compound; space group; case; method; remark; result; expt.
GaSc3C; Pm-3m; p-type conduction; r2SCAN+SOC; The undoped crystal's own electrons and holes change the coefficient by 10 μV/K or more up to 10²⁰ per cm³ at 300 K, up to 10²⁰ at 600 K and up to 10²¹ at 900 K, and the second set's often at heavier doping and lower temperature too. Those values, of which some even have their sign reversed, hang on the overlap, and on giving electrons and holes the same relaxation time. r2SCAN can close a real gap. HSE06 gives these bands no gap; "600 K Seebeck coefficient when doped to 1e+18 carriers per cubic centimeter -21 uV/K; 600 K Seebeck coefficient when doped to 1e+19 carriers per cubic centimeter -19 uV/K; 600 K Seebeck coefficient when doped to 1e+20 carriers per cubic centimeter 8 uV/K; 600 K Seebeck coefficient when doped to 1e+21 carriers per cubic centimeter 97 uV/K"; -
HgCdTe2; Cm; -; r2SCAN+rVV10; -; "number of 5d electrons per mercury atom in filled states 10; centre of gravity of the occupied Hg 5d states with respect to the top of the valence band -6.83 eV; number of 4d electrons per cadmium atom in filled states 10; centre of gravity of the occupied Cd 4d states with respect to the top of the valence band -8.53 eV; number of 5s electrons per tellurium atom in filled states 1.9; centre of gravity of the occupied Te 5s states with respect to the top of the valence band -11.11 eV"; -
C14H6Ag2N2NiO10; P-1; -; r2SCAN+rVV10; -; "EFG Vzz (Ag) -10.2 ×10²¹ V/m²; ηQ(Ag) 0.59; EFG Vzz (Ni) -6.09 ×10²¹ V/m²; ηQ(Ni) 0.88; Ni NQCC (absolute value) 23.8 MHz; frequency of the uppermost Ni NQR line 13.4 MHz"; -
P3221 SiO2(10-10) on Fm-3m ZrO2(110); -; -; r2SCAN+rVV10; -; minimum interfacial distance 1.62 Å; -
a-(TiO2)0.742(Al2O3)0.182(Ta2O5)0.075; -; -; r2SCAN+rVV10; a learned potential made the glass; "harmonic phonon specific heat at 500 K 0.713 J/g·K; harmonic phonon specific heat at 600 K 0.744 J/g·K"; -
NpPbTl2S4; P2/m; -; r2SCAN+rVV10; -; average electron effective mass 6.30 mₑ; -
Bi2LaInO6; R3; -; PBEsol; -; E_form -1.90 eV atom⁻¹; -
Bi12SiO20; I23; -; r2SCAN; -; "NLO coefficient d_powder 1.04 pm/V; max. d_SHG (all polarizations parallel) 1.42 pm/V; optical index n 2.288; nonlinear optical Miller delta δM 0.014 pm/V"; refractive index 2.54 (single crystal, at 633 nm)
LaP2; P2_1/c; -; r2SCAN; -; "P–P nearest-neighbor distance 2.21 Å; NN La–P separation 2.98 Å"; -
Pd3IrLa6; P2_1/c; -; r2SCAN; -; "NN La–Ir separation 2.79 Å; NN La–Pd separation 2.89 Å"; -
Ag3P; Pmmn; -; PBEsol; -; lowest zone-center optical phonon frequency (negative if imaginary) -48.72 cm-1; -
ZnAuTiMg; F-43m; -; PBEsol+DMFT; -; "largest lasting magnetic moment of any d shell in the paramagnetic regime 0.290 Bohr magnetons; maximum equal-time d-shell moment 1.779 Bohr magnetons; quasiparticle mass enhancement 1/Z 1.226"; -
Cs2AgSb; Cmcm; -; LDA; -; average electron effective mass 0.41 mₑ; -
Zr2CaTeO8; Cmmm; nitrogen-on-oxygen substitution (N_{O}), Wyckoff position 4j (0, 0.28, 0.5), chemical potential limit giving the lowest defect formation energy; r2SCAN with HSE06 band edges; -; defect formation enthalpy with the Fermi energy at midgap 4.33 eV; -
Cu3In; I4/mmm; -; r2SCAN+rVV10; -; "shear modulus 35 GPa; modulus of elasticity in tension 96 GPa"; -
film of tetragonal BaAu2O4(110) on SiO2(101) (I-42d); -; -; r2SCAN+rVV10 with HSE06 band edges; -; "hole barrier from BaAu2O4 into SiO2 2.14 eV; electron barrier from SiO2 into BaAu2O4 -2.68 eV"; -
2H-Ag; -; +1.5% shear deformation between [11-20] and [0001]; r2SCAN; -; lowest zone-center optical phonon frequency (negative if imaginary) 63.56 cm-1; -
HfSiO4; I41/amd; N on O's site next to Y on Hf's site; r2SCAN; -; metastable (3+/2+) level relative to the valence band maximum 0.55 eV; -
GaBNAs; P-6m2; +0.5% biaxial strain in the (0001) plane; r2SCAN+D3(BJ); -; atomic volume 16.2 Å³ per atom; -
CaPdPO6; P312; on the lattice of BaPdPO6; r2SCAN+rVV10; doubtful: the average over energy may be far from the value at the Fermi level itself, and can even change the other way; density of electronic states g(E) within roughly 0.2 eV on either side of the Fermi level 0.608 states/eV per atom; -
a-(SiO2)0.703(B2O3)0.099(MgO)0.198; -; -; r2SCAN+rVV10; a learned potential made the glass; "mass density (ρ) 2.298 g/cc; modulus of elasticity in tension 61.539 GPa; mean coordination of the cations 3.894; average bond distance 1.665 Å; energy of formation ΔEf -2.876 eV atom⁻¹"; -
C13H11ClN2O2; P-1; -; r2SCAN+rVV10; -; E_form -0.20 eV atom⁻¹; -
BiSr; P4/mmm; -; r2SCAN+rVV10; -; "λ at the reflectance dip 430 nm; reflectance at the dip 20 %"; -
NiMo3B3; Cmcm; -; r2SCAN; -; "elastic tensor component C11 543 GPa; elastic tensor component C12 230 GPa; elastic tensor component C13 201 GPa; elastic tensor component C22 554 GPa; elastic tensor component C23 163 GPa; elastic tensor component C33 586 GPa"; -